DFT results

Formula  Symmetry  System  Theory  Result
MoSSe  P-3m1, no. 164  2D sheet, thickness of 3 layers  PBE+D3(BJ)  energy of cleavage 0.52 J/m^2
Au3CsSb2  R-3m, no. 166  -  DFT (r2SCAN)  average volume per atom 40.6 Å3/atom